Calculated properties

Crystal	Space group	Functional	Result
Ca3Ni2Sn3	No. 63	DFT (r2SCAN)	average atomic basin volume of calcium from Bader analysis 14.8 Å^3; average atomic basin volume of nickel from Bader analysis 21.0 Å^3; average atomic basin volume of tin from Bader analysis 33.2 Å^3
Sc2Te3	No. 15	r2SCAN+rVV10	average atomic basin volume of scandium from Bader analysis 11.8 Å^3; average atomic basin volume of tellurium from Bader analysis 41.7 Å^3